First-principles data

- barium aluminum oxide in #182, O vacancy (VO), 2c site (1/3, 2/3, 0.25): r2SCAN with HSE06 band edges (remark: further charges may be stable; The perfect crystal gains by a distortion that a defect or a carrier set off in another calculation, so it is probably unstable at 0 K, and these numbers are for the undistorted form) ZPL position for electron capture by a center of charge +2 2.90 eV, structural relaxation energy after a defect of charge +2 captures an electron 1.87 eV, average phonon energy ⟨ħω⟩ for electron trapping at a defect of charge +2 34 meV, lower bound on the HR factor for electron capture at charge +2 54.3, classical NMP barrier (e⁻ capture, initial charge state +2) 0.14 eV, E$_{em}$ (radiative e⁻ capture, initial charge +2) 1.03 eV
- ordered Sc$_{0.125}$Al$_{0.875}$N in #8, N vacancy (VN), 2a (0.76, 0, 0.65): HSE06 hybrid DFT (remark: further charges may be stable) ZPL (h⁺ capture at q = 0) 3.62 eV, relaxation energy for hole capture in charge state 0 0.67 eV, average phonon energy for hole capture in charge state 0 73 meV, lower bound on the electron–phonon coupling strength (Huang–Rhys S) for hole capture at defect charge 0 9.2, classical barrier height E$_b$ for nonradiative h⁺ capture at q = 0 3.22 eV, photoluminescence peak energy for radiative recombination of a valence-band hole with the defect in charge state 0 2.95 eV
- ordered Hf$_{0.5}$Ti$_{0.5}$O$_2$ in #13, O interstitial (O$_\text{i}$): r2SCAN with HSE06 band edges (remark: further charges may be stable) ZPL (h⁺ capture at q = -1) 2.58 eV, relaxation energy for hole capture in charge state -1 2.14 eV
- Ba(N3)2 in P21/m, S on N's site, site 2e at 0.78 0.25 0.58: r2SCAN with HSE06 band edges (remark: further charges may be stable) ZPL (h⁺ capture at q = -1) 2.72 eV, relaxation energy for hole capture in charge state -1 0.96 eV, average phonon energy for hole capture in charge state -1 68 meV, photoluminescence peak energy for radiative recombination of a valence-band hole with the defect in charge state -1 1.77 eV, spectral width of the emission at T = 300 K (h⁺ capture, initial q = -1) 0.65 eV
- potassium tellurate(IV) in #147, K vacancy (VK), Wyckoff position 1b at (0, 0, 0.5): r2SCAN with HSE06 band edges (remark: further charges may be stable) ZPL position for electron capture by a center of charge 0 3.29 eV, structural relaxation energy after a defect of charge 0 captures an electron 1.77 eV, average phonon energy ⟨ħω⟩ for electron trapping at a defect of charge 0 39 meV, lower bound on the HR factor for electron capture at charge 0 45.1, classical NMP barrier (e⁻ capture, initial charge state 0) 0.33 eV, E$_{em}$ (radiative e⁻ capture, initial charge 0) 1.52 eV
- MgSb2O4 in P42/mbc, interstitial Sb: r2SCAN with HSE06 band edges (remark: further charges may be stable) ZPL (h⁺ capture at q = +2) 1.73 eV, relaxation energy for hole capture in charge state +2 0.88 eV, average phonon energy for hole capture in charge state +2 59 meV, classical barrier height E$_b$ for nonradiative h⁺ capture at q = +2 0.20 eV, photoluminescence peak energy for radiative recombination of a valence-band hole with the defect in charge state +2 0.85 eV, spectral width of the emission at T = 300 K (h⁺ capture, initial q = +2) 0.60 eV
- Sr$_2$YAlTe$_5$ in #36, Al on the Y site (AlY): r2SCAN+rVV10 with HSE06 band edges ZPL (h⁺ capture at q = -1) 1.58 eV, relaxation energy for hole capture in charge state -1 0.29 eV, average phonon energy for hole capture in charge state -1 16 meV, lower bound on the electron–phonon coupling strength (Huang–Rhys S) for hole capture at defect charge -1 17.8, classical barrier height E$_b$ for nonradiative h⁺ capture at q = -1 1.44 eV, photoluminescence peak energy for radiative recombination of a valence-band hole with the defect in charge state -1 1.29 eV
- YSc$_2$In$_3$Se$_6$ in #12, substitutional Zr impurity at the Y site (ZrY): r2SCAN+rVV10 with HSE06 band edges ZPL position for electron capture by a center of charge +1 0.47 eV, structural relaxation energy after a defect of charge +1 captures an electron 0.14 eV, E$_{em}$ (radiative e⁻ capture, initial charge +1) 0.33 eV, full width at half maximum of the emission band at 300 K for electron capture at charge +1 0.20 eV
- 4H-SiC in P63mc, Mn on C's site, site 2a at 0 0 0.19: DD-RSH-CAM (remark: further charges may be stable) ZPL (h⁺ capture at q = +1) 1.92 eV, relaxation energy for hole capture in charge state +1 0.62 eV, photoluminescence peak energy for radiative recombination of a valence-band hole with the defect in charge state +1 1.29 eV, spectral width of the emission at T = 300 K (h⁺ capture, initial q = +1) 0.49 eV
- Y(SeO3)F in P21/m, N on O's site, site 2e at 0.08 0.25 0.48: r2SCAN with HSE06 band edges ZPL position for electron capture by a center of charge 0 3.13 eV, structural relaxation energy after a defect of charge 0 captures an electron 0.92 eV, average phonon energy ⟨ħω⟩ for electron trapping at a defect of charge 0 63 meV, lower bound on the HR factor for electron capture at charge 0 14.7, classical NMP barrier (e⁻ capture, initial charge state 0) 1.31 eV, E$_{em}$ (radiative e⁻ capture, initial charge 0) 2.20 eV
- Ca$_6$SnO$_8$ in #225, O vacancy (VO), atomic position 24e: 0.22, 0, 0: r2SCAN with HSE06 band edges (remark: further charges may be stable) ZPL (h⁺ capture at q = +1) 2.46 eV, average phonon energy for hole capture in charge state +1 47 meV
- C$_8$H$_4$F$_3$N in #14, substitutional O impurity at the F site (OF), atomic position 4e: 0.44, 0.51, 0.36: r2SCAN+rVV10 with HSE06 band edges ZPL position for electron capture by a center of charge 0 2.92 eV, structural relaxation energy after a defect of charge 0 captures an electron 0.83 eV, E$_{em}$ (radiative e⁻ capture, initial charge 0) 2.08 eV, full width at half maximum of the emission band at 300 K for electron capture at charge 0 0.65 eV
- BaPd(SO4)2 in C2/m, La on Ba's site: r2SCAN with HSE06 band edges ZPL (h⁺ capture at q = 0) 2.08 eV, relaxation energy for hole capture in charge state 0 1.24 eV, average phonon energy for hole capture in charge state 0 61 meV, lower bound on the electron–phonon coupling strength (Huang–Rhys S) for hole capture at defect charge 0 20.4, classical barrier height E$_b$ for nonradiative h⁺ capture at q = 0 0.14 eV, photoluminescence peak energy for radiative recombination of a valence-band hole with the defect in charge state 0 0.84 eV
- tetragonal strontium tin oxide in #140, substitutional Al impurity at the Sn site (AlSn): r2SCAN with HSE06 band edges (remark: further charges may be stable) ZPL position for electron capture by a center of charge 0 2.28 eV, structural relaxation energy after a defect of charge 0 captures an electron 1.01 eV, average phonon energy ⟨ħω⟩ for electron trapping at a defect of charge 0 56 meV, lower bound on the HR factor for electron capture at charge 0 18.1, classical NMP barrier (e⁻ capture, initial charge state 0) 0.39 eV, E$_{em}$ (radiative e⁻ capture, initial charge 0) 1.26 eV
- InGa$_2$As$_3$ in #9, As on the In site (AsIn): r2SCAN+rVV10 with HSE06 band edges ZPL (h⁺ capture at q = 0) 0.66 eV, relaxation energy for hole capture in charge state 0 0.12 eV, average phonon energy for hole capture in charge state 0 22 meV, lower bound on the electron–phonon coupling strength (Huang–Rhys S) for hole capture at defect charge 0 5.6, classical barrier height E$_b$ for nonradiative h⁺ capture at q = 0 0.58 eV, photoluminescence peak energy for radiative recombination of a valence-band hole with the defect in charge state 0 0.54 eV
- K2NiF4-type calcium orthosilicate in #139, substitutional As impurity at the Si site (AsSi): r2SCAN with HSE06 band edges ZPL (h⁺ capture at q = -1) 3.85 eV, relaxation energy for hole capture in charge state -1 1.26 eV, average phonon energy for hole capture in charge state -1 90 meV, lower bound on the electron–phonon coupling strength (Huang–Rhys S) for hole capture at defect charge -1 14.0, photoluminescence peak energy for radiative recombination of a valence-band hole with the defect in charge state -1 2.59 eV
- Mg$_2$CdZn$_2$Te$_5$ in #119, substitutional Nd impurity at the Cd site (NdCd): r2SCAN+rVV10 with HSE06 band edges ZPL (h⁺ capture at q = 0) 2.03 eV, relaxation energy for hole capture in charge state 0 0.47 eV, photoluminescence peak energy for radiative recombination of a valence-band hole with the defect in charge state 0 1.57 eV, spectral width of the emission at T = 300 K (h⁺ capture, initial q = 0) 0.37 eV
- rutile HfO2 in P42/mnm, Nb on Hf's site: r2SCAN with HSE06 band edges ZPL (h⁺ capture at q = 0) 3.51 eV, relaxation energy for hole capture in charge state 0 1.00 eV, average phonon energy for hole capture in charge state 0 76 meV, lower bound on the electron–phonon coupling strength (Huang–Rhys S) for hole capture at defect charge 0 13.2
- titanite (calcium titanosilicate) in #15, substitutional Al impurity at the Ti site (AlTi): r2SCAN with HSE06 band edges ZPL position for electron capture by a center of charge 0 3.47 eV, structural relaxation energy after a defect of charge 0 captures an electron 1.57 eV, average phonon energy ⟨ħω⟩ for electron trapping at a defect of charge 0 70 meV, lower bound on the HR factor for electron capture at charge 0 22.3, classical NMP barrier (e⁻ capture, initial charge state 0) 0.57 eV, E$_{em}$ (radiative e⁻ capture, initial charge 0) 1.90 eV
- SrCu2O4 in I41/a, interstitial Sr: r2SCAN with HSE06 band edges (remark: further charges may be stable) ZPL position for electron capture by a center of charge +2 1.63 eV, structural relaxation energy after a defect of charge +2 captures an electron 0.95 eV, E$_{em}$ (radiative e⁻ capture, initial charge +2) 0.68 eV, full width at half maximum of the emission band at 300 K for electron capture at charge +2 0.53 eV
- θ-Al2O3 in C2/m, Mg on Al's site, site 4i at 0.34 0 0.18: DD-RSH-CAM (remark: further charges may be stable) ZPL position for electron capture by a center of charge 0 6.37 eV, structural relaxation energy after a defect of charge 0 captures an electron 1.69 eV, average phonon energy ⟨ħω⟩ for electron trapping at a defect of charge 0 74 meV, lower bound on the HR factor for electron capture at charge 0 22.7, classical NMP barrier (e⁻ capture, initial charge state 0) 3.25 eV, E$_{em}$ (radiative e⁻ capture, initial charge 0) 4.69 eV
- Y$_2$TeSe$_2$ in #71, substitutional N impurity at the Se site (NSe): r2SCAN+rVV10 with HSE06 band edges (remark: further charges may be stable) ZPL position for electron capture by a center of charge 0 1.78 eV, structural relaxation energy after a defect of charge 0 captures an electron 0.39 eV, average phonon energy ⟨ħω⟩ for electron trapping at a defect of charge 0 20 meV, lower bound on the HR factor for electron capture at charge 0 19.6, classical NMP barrier (e⁻ capture, initial charge state 0) 1.26 eV, E$_{em}$ (radiative e⁻ capture, initial charge 0) 1.40 eV
- Sr$_2$O(CN$_2$) in #166, Sr interstitial (Sr$_\text{i}$): r2SCAN with HSE06 band edges (remark: further charges may be stable) ZPL (h⁺ capture at q = +1) 2.85 eV, relaxation energy for hole capture in charge state +1 0.65 eV, average phonon energy for hole capture in charge state +1 55 meV, photoluminescence peak energy for radiative recombination of a valence-band hole with the defect in charge state +1 2.20 eV
- K2Na4Be2O5 in P42/mnm, Be vacancy: r2SCAN with HSE06 band edges ZPL position for electron capture by a center of charge -1 1.13 eV, structural relaxation energy after a defect of charge -1 captures an electron 0.93 eV, average phonon energy ⟨ħω⟩ for electron trapping at a defect of charge -1 45 meV, lower bound on the HR factor for electron capture at charge -1 20.6, classical NMP barrier (e⁻ capture, initial charge state -1) 0.01 eV
- SrAu$_2$S$_2$ in #141, substitutional Mn impurity at the Sr site (MnSr): r2SCAN+rVV10 with HSE06 band edges ZPL position for electron capture by a center of charge +1 2.15 eV, structural relaxation energy after a defect of charge +1 captures an electron 0.57 eV, average phonon energy ⟨ħω⟩ for electron trapping at a defect of charge +1 21 meV, E$_{em}$ (radiative e⁻ capture, initial charge +1) 1.58 eV, full width at half maximum of the emission band at 300 K for electron capture at charge +1 0.42 eV
- Ba(NO3)Cl in Pnma, La on Ba's site: r2SCAN with HSE06 band edges ZPL (h⁺ capture at q = 0) 3.75 eV, relaxation energy for hole capture in charge state 0 2.04 eV, average phonon energy for hole capture in charge state 0 76 meV, photoluminescence peak energy for radiative recombination of a valence-band hole with the defect in charge state 0 1.71 eV, spectral width of the emission at T = 300 K (h⁺ capture, initial q = 0) 0.98 eV
- Ga$_7$BN$_8$ in #8, N on the B site (NB): HSE06 hybrid DFT ZPL (h⁺ capture at q = -1) 2.07 eV, relaxation energy for hole capture in charge state -1 1.13 eV, average phonon energy for hole capture in charge state -1 67 meV, classical barrier height E$_b$ for nonradiative h⁺ capture at q = -1 0.20 eV, photoluminescence peak energy for radiative recombination of a valence-band hole with the defect in charge state -1 0.95 eV, spectral width of the emission at T = 300 K (h⁺ capture, initial q = -1) 0.70 eV
- Ba$_4$B$_2$ON$_4$ in #64, substitutional K impurity at the Ba site (KBa), 8f site at (0, 0.19, 0.31): r2SCAN with HSE06 band edges (remark: further charges may be stable) ZPL position for electron capture by a center of charge 0 3.44 eV, structural relaxation energy after a defect of charge 0 captures an electron 0.57 eV, average phonon energy ⟨ħω⟩ for electron trapping at a defect of charge 0 44 meV, lower bound on the HR factor for electron capture at charge 0 13.2, classical NMP barrier (e⁻ capture, initial charge state 0) 3.57 eV, E$_{em}$ (radiative e⁻ capture, initial charge 0) 2.87 eV
- KBOF$_2$ in #14, F on the O site (FO), atomic position 4e: 0.2, 0.14, 0.3: r2SCAN with HSE06 band edges ZPL (h⁺ capture at q = -1) 5.52 eV
- kermesite (Sb2OS2) in P-1, V on Sb's site, site 2i at 0.04 0.67 0.13: r2SCAN+rVV10 with HSE06 band edges (remark: further charges may be stable) ZPL (h⁺ capture at q = 0) 1.05 eV, relaxation energy for hole capture in charge state 0 0.63 eV, average phonon energy for hole capture in charge state 0 51 meV, lower bound on the electron–phonon coupling strength (Huang–Rhys S) for hole capture at defect charge 0 12.3
- barium tungsten oxide-II, substitutional C impurity at the O site (CO), atomic position 4e: 0.22, 0.73, 0.55: r2SCAN with HSE06 band edges (remark: further charges may be stable) ZPL (h⁺ capture at q = +1) 2.58 eV, relaxation energy for hole capture in charge state +1 1.22 eV, average phonon energy for hole capture in charge state +1 69 meV, photoluminescence peak energy for radiative recombination of a valence-band hole with the defect in charge state +1 1.36 eV, spectral width of the emission at T = 300 K (h⁺ capture, initial q = +1) 0.73 eV
- ordered In$_{0.125}$Al$_{0.875}$N in #8, N on the Al site (NAl), Wyckoff position 4b at (0.34, 0.25, 0.18): r2SCAN with HSE06 band edges (remark: further charges may be stable) ZPL (h⁺ capture at q = -1) 2.61 eV, relaxation energy for hole capture in charge state -1 0.89 eV, average phonon energy for hole capture in charge state -1 68 meV, lower bound on the electron–phonon coupling strength (Huang–Rhys S) for hole capture at defect charge -1 13.1, classical barrier height E$_b$ for nonradiative h⁺ capture at q = -1 0.83 eV, photoluminescence peak energy for radiative recombination of a valence-band hole with the defect in charge state -1 1.72 eV